Computed values

Task: estimate the PBE0 result for LiGa2BrCl6 (space group Cc).
Answer: Eg^PBE0 6.31 eV

Q: What does PBE0 give for ordered Sr₀.₂₅Ca₀.₇₅O (space group R3̄m)?
A: The Eg^PBE0 is 5.77 eV.

Task: estimate the PBE0 result for Cs2RbLiSn4 (space group Cmcm).
Answer: Eg^PBE0 2.03 eV

Q: What does PBE0 give for Na2Be2Si3O9 (space group Pnma)?
A: The Eg^PBE0 is 7.18 eV.

Q: What does PBE0 give for K₂NaMnF₆ (space group I4/mmm)?
A: The Eg^PBE0 is 4.34 eV.

Task: estimate the PBE0 result for CaB₂N₂H₁₀ (calcium amidoborane) (space group C2).
Answer: Eg^PBE0 5.93 eV

Q: What does PBE0 give for K2AgF6 (space group C2/m)?
A: The Eg^PBE0 is 2.87 eV.